Computed values

trigonal Hf3TaNb2C6 (space group P-3m1)
functional: PET-MAD-S 1.6 (machine-learned potential)
conventional cell volume (Z = 1): 140.9 Å³

trigonal Al2AuCu9 (space group P-3m1)
functional: DFT (PBEsol)
conventional cell volume: 147.8 Å³
number of formula units Z: 1
volume per atom: 12.32 Å³

TaNiSi (space group P-62m)
functional: SevenNet-l3i5 (machine-learned potential)
unit cell volume (9 atoms): 122.2 Å³

trigonal Nb2Fe (space group P-3m1)
functional: HSE12s
remark: doubtful: a missing or small moment may come from starting with too little spin, or none
cell volume V (6 atoms): 92.37 Å³

tetragonal CuCd2ZnS4 (space group I-42m)
functional: r2SCANh
unit cell volume (Z = 2): 349.1 Å³

tetragonal Na2HgO2 (space group I4/mmm)
functional: DFT (PBEsol)
unit cell volume (10 atoms): 154.6 Å³

Sr2Co2O5 (space group C2)
functional: r2SCAN+U
conventional cell volume (Z = 4): 487.8 Å³

NiSnSe (space group Pca21)
functional: r2SCAN+rVV10
volume of the unit cell: 219.7 Å³
number of formula units Z: 4